First-principles data

Ga2PAs (Ima2) was studied in PET-OMat-S (machine-learned potential), where its cell volume equals 713.4 Å³ and its number of formula units Z equals 8.
SrSc2TiO6 (P4/mmm, tetragonal) was studied in DFT (r2SCAN), where its unit cell volume (10 atoms) equals 125.1 Å³.
t-Te was studied in PBE+D3(BJ), where its volume of the unit cell equals 96.12 Å³ and its number of atoms in the cell equals 3.
ZrRhPdCo (Pmmm, orthorhombic) was studied in DFT-PBEsol, where its unit-cell volume equals 57.90 Å³, its number of formula units Z equals 1 and its volume per atom equals 14.47 Å³.
KAuBr2 (P6_3/mmc, hexagonal) was studied in MS0, where its volume of the conventional unit cell (Z = 2) equals 360.7 Å³.
Within DFT (r2SCAN), Au5Sn2 (C2/c, monoclinic) is found to have a cell volume V (Z = 4) of 579.3 Å³.
Within DFT (LDA), 1T-ZrTe2 (P-3m1, trigonal) is found to have a unit-cell volume (Z = 1) of 82.06 Å³ and a volume per atom of 27.35 Å³.
K2AgInCl6 (Fm-3m) was studied in PET-MAD-S 1.6+D3(BJ) (machine-learned potential), where its volume of the conventional unit cell equals 1093 Å³, its number of atoms in the cell equals 40 and its volume per atom equals 27.32 Å³.
ScAsO3 (R3m, rhombohedral) was studied in PET-MAD-S 1.6 (machine-learned potential), where its unit-cell volume (hexagonal axes) equals 217.6 Å³ and its number of formula units Z equals 3.
Ti2GaN (R-3m, rhombohedral) was studied in DFT (r2SCAN), where its cell volume (hexagonal axes) equals 155.1 Å³ and its number of atoms in the cell equals 12.
NbTe4 (P4/mcc) was studied in HISS+SOC, where its conventional cell volume equals 292.3 Å³ and its number of atoms in the cell equals 10.
Within hybrid DFT (HSE06), V4MoGe3 (I4/mcm, tetragonal) is found to have a unit cell volume of 440.6 Å³ and a number of formula units Z of 4.
Within DFT-PBEsol, LiAg2Cd (P4/mmm, tetragonal) is found to have a unit cell volume (Z = 1) of 66.02 Å³.
V2Os3Al (P-3m1, trigonal) was studied in DFT (r2SCAN), where its unit cell volume (Z = 1) equals 80.88 Å³.
Within DFT (r2SCAN), Li2CaPuF8 (I-4, tetragonal) is found to have a unit-cell volume (24 atoms) of 293.8 Å³ and a volume per atom of 12.24 Å³.
Within r²SCAN+U, Cs3FeO5 (I4/mcm, tetragonal) is found to have a unit-cell volume (Z = 4) of 779.8 Å³ and a volume per atom of 21.66 Å³.
rock-salt HfN was studied in LAK, where its unit cell volume (Z = 4) equals 94.10 Å³.
Within DFT (r2SCAN), Pt2GeSi (Pmc2_1, orthorhombic) is found to have a unit-cell volume of 126.3 Å³ and a number of atoms in the cell of 8.
AgZn2InSe4 (Fmm2, orthorhombic) was studied in PET-MAD-S 1.6 (machine-learned potential), where its volume of the conventional unit cell equals 806.6 Å³ and its number of atoms in the cell equals 32.
Rb3NbO4 (I-42m) was studied in DFT-PBEsol, where its cell volume equals 382.4 Å³ and its number of atoms in the cell equals 16.
Within BLYP, Pt5Au (Cmmm) is found to have a unit cell volume (Z = 2) of 205.7 Å³ and a volume per atom of 17.14 Å³.
Within hybrid DFT (HSE06), natrotantite (Na2Ta4O11) is found to have a unit cell volume (hexagonal axes, 102 atoms) of 1218 Å³.
Mg2Rh5ZnB2 (P4/mbm, tetragonal) was studied in DFT (r2SCAN), where its volume of the unit cell equals 253.0 Å³ and its number of atoms in the cell equals 20.
ScFeSi (P4/nmm, tetragonal) was studied in PET-OMat-S (machine-learned potential), where its volume of the conventional unit cell equals 93.93 Å³ and its number of formula units Z equals 2.